Calculated properties

r2SCAN+U+rVV10 run on TlMnBr4 (P-1, triclinic) finished: unit cell volume (6 atoms) = 182.2 Å³, volume per atom = 30.36 Å³
DFT-r2SCAN run on Sr3Ni6Zn2Ge (P-3m1, trigonal) finished: unit cell volume = 230.2 Å³, number of atoms in the cell = 12
DFT-r2SCAN run on La6BiSbSe6 (Cm) finished: cell volume = 1022 Å³, number of atoms in the cell = 28, volume per atom = 36.50 Å³
revPBE+D3 run on cubic perovskite KMnF3 (Pm-3m, cubic) finished: cell volume V = 77.55 Å³, number of formula units Z = 1, volume per atom = 15.51 Å³
r2SCAN+rVV10 run on chalcopyrite-type CuPN2 finished: cell volume = 152.0 Å³, number of atoms in the cell = 16
DFT-r2SCAN run on Ca2NpHfN4 (P2/m, monoclinic) finished: unit cell volume (Z = 1) = 112.8 Å³
r2SCAN+U+rVV10 run on Cu2CoTeO6 (Ibca, orthorhombic) finished: unit cell volume (Z = 8) = 870.4 Å³
DFT-r2SCAN run on NbMoSn2 (P2/c, monoclinic) finished: unit cell volume (32 atoms) = 672.3 Å³
GFN1-xTB (tight binding) run on InN (P63/mmc, hexagonal) finished: unit cell volume (Z = 2) = 60.69 Å³
DFT-PBEsol run on Zn5Hg3Se4Te4 (Cm, monoclinic) finished: volume of the conventional unit cell = 879.2 Å³, number of atoms in the cell = 32
DFT-r2SCAN run on CsTa14W2Si16N40 (C2, monoclinic) finished: unit-cell volume = 1897 Å³, number of atoms in the cell = 146, volume per atom = 12.99 Å³
PET-MAD-S 1.6 (machine-learned potential) run on A15 Mo3Sn (Pm-3n, cubic) finished: volume of the conventional unit cell (8 atoms) = 132.3 Å³
r2SCAN+rVV10 run on Mn2Pd (I4/mmm, tetragonal) finished: unit-cell volume = 87.84 Å³, number of formula units Z = 2, volume per atom = 14.64 Å³
DFT-r2SCAN run on HfZr2Rh3 (Immm, orthorhombic) finished: unit cell volume (12 atoms) = 214.6 Å³
DFT-PBEsol run on Hf3Ir4Si4 (Immm, orthorhombic) finished: unit cell volume = 338.4 Å³, number of atoms in the cell = 22, volume per atom = 15.38 Å³
DFT-r2SCAN run on Y4IrAg3 (P4/mmm, tetragonal) finished: volume of the unit cell (8 atoms) = 182.4 Å³
DFT (LDA) run on CaLaSi2 (Amm2, orthorhombic) finished: unit cell volume = 188.2 Å³, number of atoms in the cell = 8
DFT-PBE run on Fe2ScO4 (Imma, orthorhombic) finished: cell volume (28 atoms) = 315.3 Å³
r2SCAN+U run on MnRhO3 (Cc) finished: cell volume V (Z = 4) = 208.8 Å³, volume per atom = 10.44 Å³
DFT-r2SCAN run on GaTaSe2 (P-6m2, hexagonal) finished: volume of the conventional unit cell = 91.08 Å³, number of formula units Z = 1, volume per atom = 22.77 Å³
SevenNet-l3i5 (machine-learned potential) run on W3CrB8 (P3m1, trigonal) finished: cell volume = 108.0 Å³, number of atoms in the cell = 12, volume per atom = 8.998 Å³
r2SCAN+rVV10 run on Ta3Bi5 (Pmma) finished: unit cell volume (Z = 8) = 1795 Å³
DFT-r2SCAN run on Lu2MnSi4 (Amm2, orthorhombic) finished: unit cell volume (Z = 2) = 241.4 Å³
DFT-PBE run on BiInGa2O6 (R3, rhombohedral) finished: unit-cell volume (hexagonal axes) = 372.8 Å³, number of atoms in the cell = 30